DFT results

Formula & Space group & Method & Result \\
\hline
Pr3Mg2Pd6 & Im-3m & r2SCAN & unit cell volume (Z = 4) 925.3 Å³ \\
Co3Al2B2 & Cmmm & r2SCAN & volume of the conventional unit cell 135.2 Å³; number of atoms in the cell 14; volume per atom 9.660 Å³ \\
PbMgGe2O6 & R-3 & r²SCAN+rVV10 & volume of the unit cell (hexagonal axes, Z = 6) 741.0 Å³; volume per atom 12.35 Å³ \\
Mg2ZnO3 & C2/m & PBEsol & cell volume V 229.5 Å³; number of atoms in the cell 24 \\
orthorhombic Bi$_2$IrO$_5$ (bismuth iridium oxide) & Pbam & r²SCAN+rVV10 & cell volume 429.8 Å³; number of atoms in the cell 32 \\
hexagonal Gd$_3$Ni$_7$BP & P6$_3$/mmc & PBE+U & cell volume 342.7 Å³; number of formula units Z 2; volume per atom 14.28 Å³ \\
trigonal Hg$_2$STe & P3m1 & BEEF-vdW & volume of the unit cell 132.1 Å³; number of formula units Z 1; volume per atom 33.04 Å³ \\
InSbSe3 & P3m1 & PET-MAD-S 1.6+D3(BJ) (machine-learned potential) & unit-cell volume (5 atoms) 131.2 Å³ \\